Simulation summary

TaCuAl6 (P4/mmm), neutral point defect Al_Ta, 32 atoms per supercell; r2SCAN+SOC; near-Fermi-level density of states (DOS, window half-width ≈ 0.4 eV) 0.431 states/eV per atom
Zr2FeIn3 (P63/mmc), on the lattice of Zr2FeAl3; SOGGA11; near-Fermi-level density of states (DOS, window half-width ≈ 0.4 eV) 0.864 states/eV per atom; spin polarization near EF 4.42 %
Hf4VMo3Ga4 (I-42m); r²SCAN; near-Fermi-level density of states (DOS, window half-width ≈ 0.4 eV) 0.542 states/eV per atom; enthalpy of mixing ΔH_mix from the P4/nmm end members HfVGa and HfMoGa -17.08 meV atom⁻¹
La2MnIr3 (R-3m), Ru substituting for Ir, 1 in 12; HSE06; near-Fermi-level density of states (DOS, window half-width ≈ 0.4 eV) 0.490 states/eV per atom; spin polarization near EF 3.82 %; total spin magnetic moment of the cell 15.45 Bohr magnetons; largest single-site spin moment (m_max) 4.144 Bohr magnetons